Computed values

r²SCAN gives B1 Pd8 Sn2 [Immm] an interband imaginary permittivity ε″ at 3 eV of 9.8 and an interband imaginary permittivity ε″ at 5 eV of 5.9.
r2SCAN with HSE06 band edges predicts that the Sb_{i} defect in As1 O5 Sb1 [P212121] (remark: further charges may be stable) has a transition level (3+/+) above E_v of 2.43 eV and a transition level (3+/+) below E_c of 1.54 eV.
HSE06 predicts that Br2 Cl4 Pt1 Tl2 [I4/mmm] has a calculated band gap of 2.24 eV.
r2SCAN+rVV10 predicts that Pu1 Rb2 Se4 Tl1 [P2/m] has a Pu–Se nearest-neighbor distance of 2.88 Å, a Tl–Se nearest-neighbor distance of 2.94 Å and a Rb–Se nearest-neighbor distance of 3.36 Å.
r2SCAN+rVV10 predicts that In1 Na1 S1 Te1 [Cc] has a volume of 30.1 Å3/atom.
r²SCAN predicts that Ca1 Ga3 Ge1 [Cm] has a real part ε_1 of the complex permittivity for 633 nm light of 2.8 and an imaginary dielectric function ε_2(633 nm) of 31.
r²SCAN gives Y2Ir3CuGa4 [P-4m2] a formation energy from the elements of -0.71 eV atom⁻¹.
r2SCAN+rVV10 predicts that Rb4HI3 [P2/c] has an energy above the ground-state hull of 43 meV atom⁻¹, an E_coh per atom of 2.56 eV atom⁻¹, a density ρ of 3.40 g/cc and a formation enthalpy with spin-orbit coupling of -1.299 eV atom⁻¹.
r²SCAN gives La1 Mo1 N3 [P21/m] an energy above the ground-state hull of 31 meV atom⁻¹, an E_coh per atom of 5.86 eV atom⁻¹ and a density ρ of 5.45 g/cc.
PBEsol predicts that 6H-BaFeO3 [P63/mmc] has a cell parameter a of 5.575 Å and a c lattice constant of 13.56 Å.
r2SCAN+rVV10 gives Bi1 Ga1 Sn2 [R3m] an interband imaginary permittivity ε″ at 3 eV of 11 and an interband imaginary permittivity ε″ at 5 eV of 3.1.
r²SCAN predicts that La4GaAl3 [Pmm2] has a V_zz(Ga) of -1.39 ×10²¹ V/m², an EFG asymmetry parameter η at the Ga site of 0.56, a size of the Ga NMR quadrupolar coupling C_Q of 5.74 MHz and a highest zero-field quadrupole resonance frequency of the Ga nuclei of 3.01 MHz.
r2SCAN+rVV10 gives Bi1 K1 Te2 [R-3m] a G of 18 GPa and a tensile modulus of 44 GPa.
r2SCAN+rVV10 predicts that Au3 Ba6 Br2 I1 [C2/m] has an intraband plasma frequency of 1.22 eV, a Fermi-surface rms average of v_F of 3.30 ×10⁵ m/s, a figure of merit ρ_0λ of 113 ×10⁻¹⁶ Ω m², a min. plasma freq. of 0.55 eV, a highest plasma frequency ω_p in any direction of 1.45 eV and a figure of merit ρλ along the optimal transport axis of 81.0 ×10⁻¹⁶ Ω m².
HSE06 with spin–orbit coupling predicts that p-type conduction in Al2 Ba1 Mg2 N4 [Cm] has a Seebeck coefficient S at T = 300 K and doping concentration 1e+18 cm⁻³ of 596 μV K⁻¹, a Seebeck coefficient S at T = 300 K and doping concentration 1e+19 cm⁻³ of 398 μV K⁻¹, a Seebeck coefficient S at T = 300 K and doping concentration 1e+20 cm⁻³ of 211 μV K⁻¹ and a Seebeck coefficient S at T = 300 K and doping concentration 1e+21 cm⁻³ of 82 μV K⁻¹.
r²SCAN predicts that O6 Rb1 V1 W1 [P312] has a density of states effective mass for electrons of 4.8 m_0, a conduction band effective density of states N_c at 300 K of 2.6e+20 per cm³, a ΔE to next CB of 0.41 eV, a hole effective mass m_p* of 1.7 m_0, a m_dh* of 1.6 m_0 and an effective density of states for holes at T = 300 K of 5e+19 per cm³.
r2SCAN+rVV10 gives BN(110) (F-43m) grown on La2Zr2O7(110) (Fd-3m) a work of separation of 1.03 J/m², a shortest nearest-neighbour distance across the interface of 1.46 Å and a potential step due to the interface dipole of 1.90 eV.
r2SCAN+rVV10 gives I4 K2 O2 U1 [C2/m] a formation energy from the elements of -1.92 eV atom⁻¹.
r²SCAN predicts that Ga1 La3 Rh3 [Cmcm] has a number of 5d electrons per lanthanum atom in filled states of 2.1, a centroid of the occupied La 5d PDOS (E_F = 0) of -2.17 eV, a number of 4f electrons per lanthanum atom in filled states of 0.2, a centroid of the occupied La 4f PDOS (E_F = 0) of -1.94 eV, a number of 4d electrons per rhodium atom in filled states of 8.3 and a centroid of the occupied Rh 4d PDOS (E_F = 0) of -2.40 eV.
PBEsol gives Mo1 W3 [Fm-3m] a volume of 15.6 Å3/atom.
r2SCAN with HSE06 band edges gives the v_{Al} defect in B3 AlP (in the growth regime where the defect forms most readily) (remark: further charges may be stable) a defect formation energy E^f for a mid-gap Fermi level of 3.78 eV.
r2SCAN+rVV10 predicts that C12H12Cl3N2Sb [P-1] has an elastic constant C45 of -0.3 GPa, an elastic constant C46 of 0.8 GPa and an elastic constant C56 of -0.4 GPa.
r2SCAN with spin–orbit coupling predicts that Mo1 Te8 W3 [P-6m2] (remark: The undoped crystal's own electrons and holes change the coefficient by 10 μV/K or more up to 10¹⁸ per cm³ at 600 K and up to 10¹⁹ at 900 K, and the second set's often at heavier doping and lower temperature too. Those values hang on the gap, and on giving electrons and holes the same relaxation time. r2SCAN usually makes a gap too narrow) has a σ_aa/τ at zero doping and T = 600 K of 0.013 ×10¹⁸ per Ω m s and a σ_aa/τ at zero doping and T = 900 K of 0.22 ×10¹⁸ per Ω m s.
DD-RSH-CAM gives S1 Sr2 Te1 [P4/mmm] (using the Ba2STe cell parameters) a calculated band gap of 3.58 eV.
HSE06 with spin–orbit coupling gives electrons in CuGaS2 [Pmn21] a Seebeck coefficient S at T = 900 K and doping concentration 1e+18 cm⁻³ of -372 μV K⁻¹, a Seebeck coefficient S at T = 900 K and doping concentration 1e+19 cm⁻³ of -243 μV K⁻¹ and a Seebeck coefficient S at T = 900 K and doping concentration 1e+20 cm⁻³ of -110 μV K⁻¹.
r2SCAN+U gives Cr2 Mn1 O8 Ta1 [Cmmm] a number of 3d electrons per manganese atom in filled states of 4.8, a barycentre of the filled part of the Mn 3d band referenced to the valence band edge E_v of -4.77 eV, a number of 3d electrons per chromium atom in filled states of 4.0, a barycentre of the filled part of the Cr 3d band referenced to the valence band edge E_v of -2.82 eV, a number of 5d electrons per tantalum atom in filled states of 2.3 and a barycentre of the filled part of the Ta 5d band referenced to the valence band edge E_v of -4.97 eV.
r2SCAN+rVV10 predicts that NaCl-type ScBi has an average Sc Bader charge of 1.55 e and an average Bi Bader charge of -1.55 e.
r2SCAN with spin–orbit coupling predicts that Bi2 Ca1 O6 Pd1 [R3] (remark: The undoped crystal's own electrons and holes change the coefficient by 10 μV/K or more up to 10¹⁸ per cm³ at 900 K, and the second set's often at heavier doping and lower temperature too. Those values hang on the gap, and on giving electrons and holes the same relaxation time. r2SCAN usually makes a gap too narrow. HSE06 gives these bands a gap of 2.23 eV) has an intrinsic Seebeck coefficient at 600 K with DOS scattering of -558 μV K⁻¹ and an intrinsic Seebeck coefficient at 900 K with DOS scattering of -485 μV K⁻¹.
r2SCAN+rVV10 predicts that Al1 La6 Se5 [C2/m] has a L* of 61, a CIELAB red-green coordinate a* of -7, a yellowness (b*) of 12 and a chroma in the CIE L*a*b* colour space of 14.
PBEsol+DMFT gives Cr1 Se2 Te4 W2 [P3m1] a highest long-lived on-site d-electron moment in the paramagnetic (PM) phase of 2.517 μ_B and a largest instantaneous d-shell moment m_inst of 2.979 μ_B.
r²SCAN predicts that Pd20 Si6 Sr3 [Fm-3m] has a bare conduction-electron plasma energy E_p of 3.11 eV, a ħω of the lowest plasmon of 23.13 eV, a plasmonic FOM (−Re ε/Im ε) at 633 nm of 0.39, an absorptance averaged over the solar spectrum in the opaque limit of 44 %, a T_lum (film thickness 10 nm) of 34 % and a mean interband ε″ (800–2500 nm) of 30.
r2SCAN+rVV10 gives amorphous Ge8Sb9Te83 (at.%) (remark: a learned potential made the glass; this method failed its lab check; its conductivities tend to be low) a vibrational thermal conductivity at 100 K in the Allen–Feldman model of 0.136 W m-1 K-1, a vibrational thermal conductivity at 150 K in the Allen–Feldman model of 0.140 W m-1 K-1, a vibrational thermal conductivity at 200 K in the Allen–Feldman model of 0.142 W m-1 K-1, a vibrational thermal conductivity at 250 K in the Allen–Feldman model of 0.143 W m-1 K-1, a vibrational thermal conductivity at 400 K in the Allen–Feldman model of 0.144 W m-1 K-1 and a vibrational thermal conductivity at 500 K in the Allen–Feldman model of 0.144 W m-1 K-1.